{"formula": "half-Heusler LiMgBi", "xc": "HSEsol", "unit cell volume [Å³]": 301.4, "number of atoms in the cell": 12}